First-principles data

When Rb₂MgZnF₆ (P4/mmm, no. 123) is calculated with r2SCAN meta-GGA, the density is 4.57 g cm⁻³, the signed distance to the hull of all other phases (positive above) is 1 meV per atom and the cohesion energy is 4.17 eV atom⁻¹.

When SrCoIO6 (P312) is calculated with r2SCAN meta-GGA, the density is 5.17 g cm⁻³, the signed distance to the hull of all other phases (positive above) is -60 meV per atom and the cohesion energy is 4.17 eV atom⁻¹.

We ran DFT (PBE) on YHS (P6₃/mmc, no. 194) and found that its density is 4.44 g cm⁻³, its signed distance to the hull of all other phases (positive above) is 15 meV per atom and its cohesion energy is 4.72 eV atom⁻¹.

We ran r2SCAN meta-GGA on Mo₂BC (Cmcm, no. 63) and found that its density is 8.63 g cm⁻³, its signed distance to the hull of all other phases (positive above) is 63 meV per atom, its cohesion energy is 6.55 eV atom⁻¹ and its DOS at E_F is 0.36 per eV per atom. Experimentally, it has a density of 8.74 g/cm³ (from unit cell).